| Formula | Space group | Method | γ [mJ/(mol K²)] |
|---|---|---|---|
| AgLaSi₂ | #63 | PBEsol with the coupling to phonons | 3.30 |
| 1T-Nb₂CS₂ | - | PBEsol with the coupling to phonons | 4.24 |
| Sc2OsIn | Fm-3m | PBEsol with the coupling to phonons | 7.05 |
| SrNiSb | P-6m2 | PBEsol with the coupling to phonons | 6.40 |
| GaIn₃Ba₂ | #8 | PBEsol with the coupling to phonons | 3.63 |
| Be₂IrLi | #225 | PBEsol with the coupling to phonons | 3.33 |
| Na2Au3Si | R-3m | PBEsol with the coupling to phonons | 6.15 |
| PdSrH₂ | #123 | PBEsol with the coupling to phonons | 3.19 |
| PdH | R3m | PBEsol with the coupling to phonons | 3.06 |
| Ag₂Zr₃Yb | #123 | PBEsol with the coupling to phonons | 20.44 |
| Nb₃Hf₃H | #25 | PBEsol with the coupling to phonons | 41.82 |
| Sn₂Y | #65 | PBEsol with the coupling to phonons | 4.10 |
| KYPd2P2 | P63/mmc | PBEsol with the coupling to phonons | 13.28 |
| PbNiLu | #216 | PBEsol with the coupling to phonons | 13.00 |
| TcP | #62 | PBEsol with the coupling to phonons | 5.27 |
| Ru₂NbTi | #225 | PBEsol with the coupling to phonons | 23.74 |
| CaIr2SiP | I4mm | PBEsol with the coupling to phonons | 4.21 |
| Ni₆SbTe₂ | #107 | PBEsol with the coupling to phonons | 18.41 |
| Pd₂Ni₂Ac₃La | #25 | PBEsol with the coupling to phonons | 20.54 |
| CdCuRa₂ | #160 | PBEsol with the coupling to phonons | 8.42 |
| PdBiTe | #164 | PBEsol with the coupling to phonons | 4.97 |
| SnTl₂Na | #139 | PBEsol with the coupling to phonons | 6.99 |
| LiRh2Ge | Fm-3m | PBEsol with the coupling to phonons | 2.72 |
| AlGaCa₂Si₂ | #156 | PBEsol with the coupling to phonons | 11.56 |